Simulation summary

Q: What does hybrid DFT (HSE06) give for AgGePH3I3 [#9]?
A: The unit cell volume is 1049 Å³ and the number of formula units Z is 4.

Q: What does vdW-DF3-opt1 give for rutile GeO2 [#136]?
A: The unit cell volume is 57.01 Å³, the number of atoms in the cell is 6 and the volume per atom is 9.502 Å³.

Task: estimate the DFT (r2SCAN) result for Mg2YLa [#123].
Answer: unit cell volume (Z = 1) 118.2 Å³

Q: What does DFT (r2SCAN) give for IrRb2H7 [#15]?
A: The unit cell volume (Z = 4) is 605.6 Å³.